{"formula": "KTaTe2", "sg": "R3m", "case": "element: Te", "xc": "r2SCAN+rVV10, harmonic, at constant volume", "r²SCAN-calculated harmonic lattice heat capacity Cv at 298 K [J/(mol K)]": 96.4}
{"formula": "Ba2PtIrN2", "sg": "P4/mmm", "xc": "r2SCAN, harmonic, at constant volume", "r²SCAN-calculated harmonic lattice heat capacity Cv at 298 K [J/(mol K)]": 126.6}
{"formula": "cubic Nd2Pb2O7", "sg": "Fd-3m, no. 227", "case": "element: Nd", "xc": "r2SCAN, harmonic, at constant volume", "r²SCAN-calculated harmonic lattice heat capacity Cv at 298 K [J/(mol K)]": 227}
{"formula": "triclinic lanthanum diarsenide (LaAs2)", "sg": "P-1, no. 2", "xc": "r2SCAN, harmonic, at constant volume", "r²SCAN-calculated harmonic lattice heat capacity Cv at 298 K [J/(mol K)]": 72.0}